Computed values

| Compound | Space group | Case | Functional | Remark | Result | experiment |
|---|---|---|---|---|---|---|
| amorphous Fe52Co23B18Mo7 | - | - | r²SCAN | a learned potential made the glass | gravimetric density 7.869 g/cm³; mean coordination number 12.245; mean bond length ⟨d⟩ 2.493 Å; ΔEf 0.055 eV atom⁻¹ | - |
| Sc2GeTe | R3m | ISPIN = 1 | r²SCAN+rVV10 | - | volumetric mass density 5.15 g/cm³; cohesion energy 4.86 eV atom⁻¹; density of states at the Fermi level 0.166 per eV per atom | - |
| Ru2BaO6 | P-31m | - | r²SCAN | - | volumetric mass density 5.38 g/cm³; signed distance to the hull of all other phases (positive above) -34 meV per atom; cohesion energy 5.19 eV atom⁻¹ | - |
| skutterudite rhodium triarsenide | - | - | r²SCAN | - | volumetric mass density 7.08 g/cm³; signed distance to the hull of all other phases (positive above) -69 meV per atom; cohesion energy 3.99 eV atom⁻¹; density of states at the Fermi level 0.01 per eV per atom | density 7.21 g/cm³ (skutterudite, 298 K, X-ray density) |
| V3SrSi2 | C2/m | - | r²SCAN | - | volumetric mass density 4.08 g/cm³; signed distance to the hull of all other phases (positive above) 108 meV per atom; cohesion energy 4.64 eV atom⁻¹; density of states at the Fermi level 0.61 per eV per atom | - |
| AlZn3As3 | P4/nmm | - | r²SCAN+rVV10 | - | volumetric mass density 5.16 g/cm³; signed distance to the hull of all other phases (positive above) 158 meV per atom; cohesion energy 2.73 eV atom⁻¹; density of states at the Fermi level 0.02 per eV per atom | - |
| La2CuGe6 | Amm2 | - | r²SCAN | - | volumetric mass density 6.68 g/cm³; signed distance to the hull of all other phases (positive above) 68 meV per atom; cohesion energy 4.38 eV atom⁻¹; density of states at the Fermi level 0.27 per eV per atom | - |
| Au7PtPd | P-31m | - | r²SCAN | - | volumetric mass density 18.28 g/cm³; nearest-neighbor distance averaged over all atoms 2.858 Å; lattice parameter a 5.006 Å; unit-cell parameter c 14.06 Å; ⟨dNN⟩ (Pt site, 12-fold coordination) 2.878 Å | - |
| VSr6O8 | Fm-3m | - | r²SCAN | - | volumetric mass density 4.67 g/cm³; signed distance to the hull of all other phases (positive above) 101 meV per atom; cohesion energy 5.45 eV atom⁻¹ | - |
| Th2Ir6B | Fm-3m | - | r²SCAN | - | volumetric mass density 18.24 g/cm³; signed distance to the hull of all other phases (positive above) -22 meV per atom; cohesion energy 7.54 eV atom⁻¹; density of states at the Fermi level 0.59 per eV per atom | - |
| Bi3AgS5 | C2/m | - | r²SCAN+rVV10 | - | volumetric mass density 6.75 g/cm³; signed distance to the hull of all other phases (positive above) -3 meV per atom; cohesion energy 3.29 eV atom⁻¹ | density 6.8 g/cm³ (pavonite, calculated from X-ray cell) |
| MnHfF6 | Fm-3m | - | r²SCAN+U | - | volumetric mass density 4.15 g/cm³ | density 4.25 g/cm³ (X-ray density, X-ray powder diffraction) |
| melt-quenched amorphous Ge25Sb18Se57 (at.%) | - | - | r²SCAN+rVV10 | a learned potential made the glass | specific mass 4.84 g/cm³ | - |
| Mg5O4F2 | P-3m1 | - | r²SCAN | - | volumetric mass density 3.41 g/cm³; signed distance to the hull of all other phases (positive above) 38 meV per atom; cohesion energy 5.14 eV atom⁻¹ | - |
| Sn7HfCd8Cu16Te32 | I-42m | - | r²SCAN+rVV10 | - | volumetric mass density 6.09 g/cm³; signed distance to the hull of all other phases (positive above) 32 meV per atom; cohesion energy 3.17 eV atom⁻¹ | - |
| Cu2Hg2SnSe5 | C2 | - | r²SCAN+rVV10 | - | volumetric mass density 6.87 g/cm³; signed distance to the hull of all other phases (positive above) 20 meV per atom; cohesion energy 2.96 eV atom⁻¹; density of states at the Fermi level 0.01 per eV per atom | - |
| Au6ThRb2 | P-62m | - | r²SCAN+rVV10 | - | volumetric mass density 9.96 g/cm³; signed distance to the hull of all other phases (positive above) 378 meV per atom; cohesion energy 3.53 eV atom⁻¹ | - |
| GaNaTe2 | I4/mcm | - | r²SCAN+rVV10 | - | volumetric mass density 5.08 g/cm³; signed distance to the hull of all other phases (positive above) -2 meV per atom; cohesion energy 2.99 eV atom⁻¹ | - |
| Sn4Cu5 | Pmm2 | - | r²SCAN | - | volumetric mass density 8.26 g/cm³; signed distance to the hull of all other phases (positive above) 56 meV per atom; cohesion energy 3.56 eV atom⁻¹; density of states at the Fermi level 0.34 per eV per atom | - |
| BaAs2 | Pc | - | r²SCAN | - | volumetric mass density 5.27 g/cm³; signed distance to the hull of all other phases (positive above) -1 meV per atom; cohesion energy 3.56 eV atom⁻¹ | - |
| SnCa2Ge2 | P4/mbm | - | r²SCAN+rVV10 | - | volumetric mass density 4.73 g/cm³; signed distance to the hull of all other phases (positive above) 7 meV per atom; cohesion energy 3.85 eV atom⁻¹; density of states at the Fermi level 0.38 per eV per atom | - |
| C7H8ClNOZn | P212121 | - | r²SCAN+rVV10 | - | volumetric mass density 1.86 g/cm³ | - |
| MgSc2N | P63/mmc | - | r²SCAN | - | volumetric mass density 2.99 g/cm³; signed distance to the hull of all other phases (positive above) 48 meV per atom; cohesion energy 4.71 eV atom⁻¹; density of states at the Fermi level 0.51 per eV per atom | - |
| GaNaSe2O8 | C2/m | - | r²SCAN | - | volumetric mass density 4.036 g/cm³; nearest-neighbor distance averaged over all atoms 1.727 Å; lattice parameter a 8.120 Å; lattice parameter b 5.392 Å; unit-cell parameter c 7.122 Å; interaxial angle β in the conventional cell 92.34 ° | - |